[DFT-r2SCAN] Heusler TiFe2Sn (Fm-3m): unit cell volume = 214.9 Å³, number of atoms in the cell = 16
[r²SCAN+rVV10] triclinic C14H11N3S2 (P-1, No. 2): unit cell volume (Z = 2) = 601.8 Å³
[revPBE] monoclinic GdK3F6 (P2_1/c, No. 14): unit cell volume = 425.6 Å³, number of atoms in the cell = 20
[vdW-DF3-opt2] cubic VRb3Te4 (I-43m, No. 217): unit cell volume (Z = 2) = 640.1 Å³, volume per atom = 40.00 Å³
[DFT-r2SCAN] cubic Nb2BaKO6 (Fm-3m, No. 225): unit cell volume (Z = 4) = 530.8 Å³
[DFT-PBE] β-tin silicon: unit cell volume (4 atoms) = 61.39 Å³
[DFT-PBEsol] orthorhombic NiBaGe (Pnma, No. 62): unit cell volume (Z = 4) = 303.0 Å³, volume per atom = 25.25 Å³
[DFT-r2SCAN] LaYNi4As4 (P4/mmm): unit cell volume (Z = 1) = 166.9 Å³
[r²SCAN+rVV10] rhombohedral CaPbB2O6 (R-3, No. 148): unit cell volume (hexagonal axes, Z = 3) = 345.9 Å³, volume per atom = 11.53 Å³
[DFT-PBEsol] CsCl-type strontia: unit cell volume = 29.22 Å³, number of formula units Z = 1
[DFT-PBEsol] orthorhombic Al4Ni2RuPt (Amm2, No. 38): unit cell volume (16 atoms) = 204.2 Å³
[DFT-PBEsol] Hg3STeSe (Cc): unit cell volume (24 atoms) = 703.9 Å³, volume per atom = 29.33 Å³
[PET-MAD-S 1.6 (machine-learned potential)] orthorhombic TiSi4C5 (Imm2, No. 44): unit cell volume = 217.3 Å³, number of atoms in the cell = 20
[DFT-r2SCAN] WAs (I41md): unit cell volume = 129.7 Å³, number of atoms in the cell = 8
[r²SCAN+rVV10] tetragonal Pd2BaSbAs (I4mm, No. 107): unit cell volume = 227.1 Å³, number of formula units Z = 2, volume per atom = 22.71 Å³
[PET-MAD-S 1.6 (machine-learned potential)] triclinic CdMgS2 (P1, No. 1): unit cell volume (8 atoms) = 186.8 Å³, volume per atom = 23.35 Å³